N4 Nb3 O4 Ta1 (Cm) was studied in MACE-MPA-0 (machine-learned potential), where its unit cell volume equals 337.4 Å³, its number of atoms in the cell equals 24 and its volume per atom equals 14.06 Å³.
Within HSE06, Mo1 Pt1 Ti2 (Fm3̄m) is found to have a unit-cell volume of 242.7 Å³ and a number of atoms in the cell of 16.
Within BEEF-vdW, Ag1 Au2 Zn1 (Pm) is found to have a unit cell volume (4 atoms) of 71.36 Å³.
F6 Hg1 Sn1 (R3̄) was studied in rev-vdW-DF2, where its cell volume V (hexagonal axes) equals 366.0 Å³ and its number of atoms in the cell equals 24.
As1 H1 K1 Na1 (P3m1) was studied in BLYP, where its volume of the conventional unit cell equals 106.6 Å³ and its number of formula units Z equals 1.
Within optPBE-vdW, Ga1 Nb5 (P2/m) is found to have a conventional cell volume of 106.2 Å³ and a number of formula units Z of 1.
Within SevenNet-0 (machine-learned potential), BaCaHf2O6 (Fm-3m) is found to have a cell volume V of 574.0 Å³ and a number of formula units Z of 4.
Cu4Zn2AlGa3 (Pmm2) was studied in r2SCAN, where its unit-cell volume equals 144.2 Å³ and its number of formula units Z equals 1.
S7 Sn3 Te1 V1 (P3m1) was studied in r2SCAN+rVV10, where its cell volume (Z = 1) equals 274.3 Å³.
Ga1 Hf3 N3 Y2 (C2/m) was studied in r2SCAN, where its cell volume equals 562.3 Å³ and its number of formula units Z equals 4.
Co2 Cu3 (R3̄m) was studied in MACE-MPA-0 (machine-learned potential), where its unit-cell volume (hexagonal axes) equals 172.5 Å³, its number of atoms in the cell equals 15 and its volume per atom equals 11.50 Å³.
Ni1 Rb2 Te2 (Immm) was studied in r2SCAN, where its cell volume (Z = 2) equals 340.1 Å³ and its volume per atom equals 34.01 Å³.
Within r2SCAN, Al1 Cu2 Ti1 (P4/mmm) is found to have a conventional cell volume of 54.21 Å³ and a number of atoms in the cell of 4.
Au1 Mg1 Pd1 Pt1 (Pmmm) was studied in r2SCAN, where its unit cell volume (Z = 1) equals 63.12 Å³.
Within MACE-MPA-0 (machine-learned potential), Bi1 O6 Sr2 Y1 (C2/m) is found to have a conventional cell volume (Z = 2) of 309.6 Å³ and a volume per atom of 15.48 Å³.
Within r2SCAN+D4, ferroelectric sodium nitrite is found to have a unit cell volume (Z = 2) of 102.2 Å³.